nickel metavanadate in Pmma was studied in HSE06 (remark: the magnetic order is undecided), where its magnetic moment equals 2.00 μB/formula unit. CaAgPb in Pnma was studied in r2SCAN, where its magnetic moment equals 0.00 μB/formula unit. LaGeSi in P-6m2 was studied in LDA, where its magnetic moment equals 0.00 μB/formula unit. Within r2SCAN, Ba7Zn8W(CO3)8F16 in P1 (remark: the magnetic order is undecided) is found to have a magnetic moment of 4.00 μB/formula unit. CoCu4Al2 in I4mm was studied in r2SCAN (remark: another spin order may be lower), where its magnetic moment equals 1.79 μB/formula unit. Within rSCAN, cubic perovskite SRO is found to have a magnetic moment of 2.12 μB/formula unit. La3Co4Si4 in Immm was studied in r2SCAN, where its magnetic moment equals 0.00 μB/formula unit. Within r2SCAN0, KNdF4 in Pnma (remark: 4f moments left out) is found to have a magnetic moment of 0.00 μB/formula unit. Within PBE, Li3Pd in Fm-3m is found to have a magnetic moment of 0.00 μB/formula unit. Within revTPSS, LaBiFe2O6 in R3 is found to have a magnetic moment of 0.00 μB/formula unit. LaZnPO in P4/nmm was studied in r2SCAN, where its magnetic moment equals 0.00 μB/formula unit. MoVS2Te2 in P3m1 was studied in PBE+D3(BJ) (remark: another spin order may be lower), where its magnetic moment equals 0.74 μB/formula unit. Within r2SCAN+rVV10, Rb2MoAs2O9 in P-1 is found to have a magnetic moment of 0.00 μB/formula unit. V5O6 in C2/m was studied in HSE06, where its magnetic moment equals 0.00 μB/formula unit. Within r2SCAN, LiCrH2 in P4/mmm is found to have a magnetic moment of 0.00 μB/formula unit. Within r2SCAN, CuAlTeSe in Cc is found to have a magnetic moment of 0.00 μB/formula unit. Within PBEsol, ZrTiInC in P-6m2 is found to have a magnetic moment of 0.00 μB/formula unit. Within HSE06, Tm2GaSiSe4 in P-3m1 (remark: 4f moments left out) is found to have a magnetic moment of 0.00 μB/formula unit. Ni6Au3Zn2Cu in C2/m was studied in mBEEF (remark: another spin order may be lower), where its magnetic moment equals 3.31 μB/formula unit. alpha-GaO(OH) in Pnma was studied in r2SCAN, where its magnetic moment equals 0.00 μB/formula unit. C15b ZrNi5 was studied in r2SCAN+rVV10, where its magnetic moment equals 1.53 μB/formula unit. Tl2Te3 in C2/c was studied in r2SCAN, where its magnetic moment equals 0.00 μB/formula unit. Cu2ZnSiSe2S2 in Pmn21 was studied in r2SCAN, where its magnetic moment equals 0.00 μB/formula unit. Mn2Ni4SnSb in R-3m was studied in r2SCAN, where its magnetic moment equals 8.76 μB/formula unit.